First-principles data

DFT (r2SCAN) run on Au8Na2Zn9 [R-3m] finished: net moment = 0.00 μB/atom
r2SCAN+U run on FeK2O3 [Pbcn] finished: net moment = 0.00 μB/atom
r2SCAN+rVV10 run on KLi3TiSe4 [R3m] finished: net moment = 0.00 μB/atom
r2SCAN+rVV10 run on ordered Cs0.5K0.5SrCl3 [Pmc2_1] finished: net moment = 0.00 μB/atom
r2SCAN+U run on vanadium oxydifluoride (VOF2) [Cc] finished: net moment = 0.00 μB/atom
hybrid DFT (HSE06) run on CuLuPbS3 [Cmcm] finished: net moment = 0.00 μB/atom
hybrid DFT (HSE06) run on sodium hexafluoroantimonate (NaSbF6) [Fm-3m] finished: net moment = 0.00 μB/atom
DFT (r2SCAN) run on 1T-niobium ditelluride [P-3m1] finished: net moment = 0.00 μB/atom
DFT (r2SCAN) run on AlGaSr [Pnma] finished: net moment = 0.00 μB/atom
DFT (r2SCAN) run on BBrN2Sr2 [R-3m] finished: net moment = 0.00 μB/atom
r2SCAN+rVV10 run on antimony nitride (SbN) [Pmn2_1] finished: net moment = 0.00 μB/atom
r2SCAN+rVV10 run on Ag4AuSbTe4 [Cmc21] finished: net moment = 0.00 μB/atom
DFT-PBE run on Ag4GeS4 [P-421c] finished: net moment = 0.00 μB/atom
DFT (r2SCAN) run on BOs2Pt [P-3m1] finished: net moment = 0.00 μB/atom
DFT (r2SCAN) run on Heusler Au2InZr [Fm-3m] finished: net moment = 0.00 μB/atom
r2SCAN+U run on Mn16O31 [Cm] (remark: the magnetic order is undecided) finished: net moment = 0.94 μB/atom
DFT (r2SCAN) run on M'-yttrium tantalate [P2/c] finished: net moment = 0.00 μB/atom
DFT (r2SCAN) run on Cr3FeS6 [P2_1/m] finished: net moment = 0.40 μB/atom
DFT (r2SCAN) run on AlSc [Cmcm] (remark: the magnetic order is undecided) finished: net moment = 0.21 μB/atom
DFT (r2SCAN) run on Li2NO2P [Aem2] finished: net moment = 0.00 μB/atom
hybrid DFT (HSE06) run on SSe2Zr [P2_1/m] finished: net moment = 0.00 μB/atom
DFT (r2SCAN) run on Co4FePr [Cmmm] (remark: 4f moments left out) finished: net moment = 1.49 μB/atom
DFT (r2SCAN) run on rock-salt thorium monocarbide [Fm-3m] finished: net moment = 0.00 μB/atom
r2SCAN+D3 run on gallium monochloride (GaCl) [Fm-3m] finished: net moment = 0.00 μB/atom